We ran r²SCAN on trigonal At3KRb2 (P-3m1) and found that its hole mass (harmonic mean over directions) is 0.983 m_e.

We ran PBEsol on rhombohedral CdMgS3Zn (R3m) and found that its hole mass (harmonic mean over directions) is 0.471 m_e, its shear modulus (Hill average) is 20.44 GPa, its Young's modulus (Hill average) is 55.40 GPa, its elastic constant C11 is 91.29 GPa and its elastic constant C12 is 50.27 GPa.

We ran optB88-vdW on orthorhombic S2TeZn3 (I212121) and found that its hole mass (harmonic mean over directions) is 0.380 m_e.

We ran LDA on chalcopyrite AgGaSe2 (I-42d) (+1.5% shear strain between [110] and [001]) (remark: doubtful: the gap is so narrow that the bands may be inverted) and found that its hole mass (harmonic mean over directions) is 0.093 m_e.

When monoclinic AgBi2CuO4 (C2/m) is calculated with OFR2 (remark: doubtful), the hole mass (harmonic mean over directions) is 2.011 m_e.

When cubic Cl6Cs2CuIr (Fm-3m) is calculated with r²SCAN, the hole mass (harmonic mean over directions) is 2.375 m_e.

We ran GLLB-SC on β-Ga2Se3 (Cc) and found that its hole mass (harmonic mean over directions) is 0.416 m_e.

We ran LAK on hexagonal AuCuGa2O4 (P-6m2) and found that its hole mass (harmonic mean over directions) is 0.923 m_e.

When Ba2SrHgO4 (P2/m) is calculated with r²SCAN (remark: doubtful), the hole mass (harmonic mean over directions) is 0.932 m_e.

We ran BLYP on tetragonal BeCa3N2O (P4/mmm) and found that its hole mass (harmonic mean over directions) is 0.774 m_e.

When orthorhombic Ga2Na2SeTe3 (Fmm2) (ε_biax = -1.2% in the (010) plane) is calculated with PBEsol, the hole mass (harmonic mean over directions) is 0.461 m_e, the energy relative to the unstrained cell is 1.824 meV/atom and the mean in-plane stress, positive in tension is -0.827 GPa.

When rhombohedral Ge6H12N3OP (R3m) is calculated with r²SCAN+rVV10, the hole mass (harmonic mean over directions) is 4.094 m_e.